Calculated properties

With DFT (r2SCAN), we obtain for AuLa2 in R-3m a bulk resistivity × MFP, basal plane of 12.16 10⁻¹⁶ Ω m² and a bulk resistivity × MFP, c direction of 16.91 10⁻¹⁶ Ω m².